Crystal	Space group	System	expt.	Functional	Remark	Electronic specific heat coefficient [mJ/(mol K²)]
ZrPd2In	#123	-	-	PBEsol+DMFT	-	6.016
PtNi3S6	#146	-	-	PBEsol+DMFT	-	12.54
CuCl3	#12	-	-	PBEsol+DMFT	-	14.188
Co5Ni7	#65	-	-	PBEsol+DMFT	-	240.2
D022 VPt3	#139	+1.2% (001) biaxial strain	-	PBEsol+DMFT	-	14.672
Ni7Mg	#225	-	-	PBEsol+DMFT	-	105.84
Zr2PdP3	#115	-	-	PBEsol+DMFT	-	4.566
Ni6BSn2	#225	-	-	PBEsol+DMFT	-	14.814
LaNi2SbN	Cmcm	-	-	PBEsol+DMFT	-	10.245
NiPdAl2	P21	-	-	PBEsol+DMFT	-	3.216
Ni5GeAs2	-	(001) slab, ~11 Å thick, indexed on the ordered crystal's axes	-	PBEsol+DMFT	-	9.712
gamma''-NbNi3	-	-	-	PBEsol+DMFT	-	4.472
Pd5Al3	#65	-	-	PBEsol+DMFT	-	6.512
Ta2WTiC4	I-4m2	-	-	PBEsol+DMFT	-	6.592
YFe2	Fd-3m	-	-	PBEsol+DMFT	-	43.02
μ-Nb6Fe7	#166	-	-	PBEsol+DMFT	-	111.28
Mn5Ir4	#139	3 GPa	-	PBEsol+DMFT	not the ground state	121.50
TiSi	#198	lattice fixed to that of MnSi	-	PBEsol+DMFT	-	4.490
Sc6Co3AsP2	#5	10 GPa	-	PBEsol+DMFT	-	23.45
Nb	Im-3m	+1% biaxial strain in the (001) plane	unstrained Nb (bcc, Im-3m): Sommerfeld coefficient 7.79 mJ/(mol K²)	PBEsol+DMFT	-	3.966
ordered Ta0.5Nb1.5Ni	#42	-	-	PBEsol+DMFT	-	9.975
Sc3RuPt2	#123	-	-	PBEsol+DMFT	-	5.724
PrNiSi	P4/nmm	-	-	PBEsol+DMFT	-	7.122
Ti2Rh2Co2ZnAl	P4mm	-	-	PBEsol+DMFT	-	15.576
Cr2Ru3Ga	P4/mmm	-	-	PBEsol+DMFT	-	46.074
Co8Al3C	#89	lattice fixed to that of W8Al3C	-	PBEsol+DMFT	-	270.0
Zr8Rh	I4/mmm	on the lattice of Nb8Rh	-	PBEsol+DMFT	-	26.613
Pt5Ni	#65	-	-	PBEsol+DMFT	-	30.264
Ti3MoCo2Si2Ge	#38	-	-	PBEsol+DMFT	-	20.718
TiN	-	-	Sommerfeld coefficient 3.3 mJ/(mol K²) (B1, low-temperature specific heat)	PBEsol+DMFT	-	2.348
Pt2PdTe6	P-31m	-	-	PBEsol+DMFT	-	7.965
ScRu3Sn2	#164	(10-10) slab, film thickness 3.9 Å	-	PBEsol+DMFT	-	24.720